compound; space group; system; functional; remark; result
WMn5; F-43m; -; r2SCAN meta-GGA; -; "ε2^inter(3 eV) 22; ε2^inter(5 eV) 11"
La2 Na2 O10 Si1 V2; I4/mmm; -; r2SCAN meta-GGA; -; "maximum on-site magnetic moment 0.67 μB; magnetic polarization J 0.00 T; magnetic energy difference ΔE = E_other − EFM (lowest-energy other order) -63.9 meV per magnetic atom"
Ga3 Ge2 Mn1 Sc3; P-62m; -; r2SCAN meta-GGA; -; "number of electrons in occupied 4p states per Ga atom 2.4; centre of gravity of the occupied Ga 4p states with respect to the Fermi energy -3.77 eV; number of electrons in occupied 4s states per Ge atom 1.3; centre of gravity of the occupied Ge 4s states with respect to the Fermi energy -9.26 eV; number of electrons in occupied 4p states per Ge atom 3.1; centre of gravity of the occupied Ge 4p states with respect to the Fermi energy -3.37 eV"
δ′-Ti2N; I4_1/amd; (110) plane strained biaxially by +2.25%, remaining dimensions unchanged; DFT (PBEsol); -; "density of electronic states g(E) within roughly 0.2 eV on either side of the Fermi level 0.415 states/eV per atom; strain energy 15.06 meV per atom; average in-plane stress (σxx + σyy)/2 (tensile > 0) 8.522 GPa"
Sr6MnIn(BO3)6; P-1; -; r²SCAN+U; -; heat capacity per unit mass at constant volume and 298 K 0.516 J g⁻¹ K⁻¹
H1 Na1 O4 Se1(011) surface; P2_1/c; outermost layer O, subsurface O and O, from the bulk band edges; HSE06 hybrid DFT; -; E_vac − E_CBM 3.28 eV
Ag2 C1 O3; C2/c; -; r²SCAN+rVV10; -; "effective mass of holes in the b direction 0.86 m_0; mh* along [101] 0.91 m_0"
TaN(110) contact to single-layer SnSe; -; -; r²SCAN+rVV10 with HSE06 band edges; "the sheet didn't stay whole; this method failed a lab check: a barrier's change between two contacts, against spectra"; "Ec − EF at the interface 0.724 eV; EF − Ev at the interface 0.821 eV"
La4 N2 S3; C2/m; -; r²SCAN+rVV10 shifted to the HSE06 gap; -; "refractive index at 589 nm normal to the bc plane 2.57; c-axis refractive index at 589 nm 2.58; refractive index nb at 589 nm 2.59"
C11H9BrN2O2; P-1; -; r²SCAN+rVV10; -; "first-neighbor distance r(H–N) 1.02 Å; first-neighbor distance r(H–O) 1.03 Å; first-neighbor distance r(C–H) 1.08 Å; first-neighbor distance r(C–N) 1.16 Å; first-neighbor distance r(C–O) 1.25 Å; first-neighbor distance r(C–C) 1.38 Å"
Au1 Ga5 Ti6(001) surface; Immm; thickness t = 11.8 Å; PET-MAD-S 1.6 (machine-learned potential); -; surface energy per unit area 1.77 J m⁻²
Al12 Rh1 Sc4; Im-3m; -; r2SCAN meta-GGA; -; volume per atom 17.2 Å³/atom